| Formula | Symmetry | Theory | States at Fermi level with spin-orbit coupling [per eV per atom] |
|---|---|---|---|
| Tl3Ce2PaS6 | C2/m | r²SCAN+rVV10 | 0.67 |